First-principles data

With r2SCAN+rVV10, we obtain for epitaxial BaTiO3 on top of Si(100), with 4 added O atoms (remark: an idealized interface; not checked against measurements) a high-frequency (clamped-ion) inverse interface capacitance of 10.9 m²/F and a clamped-ion EOT penalty of 3.8 Å.
Calculations on orthorhombic YScO3(100) on top of cubic Ir(100) with r2SCAN+rVV10 (remark: an idealized interface; this method failed its lab check) yield a high-frequency (clamped-ion) inverse interface capacitance of -0.6 m²/F and a clamped-ion EOT penalty of -0.2 Å.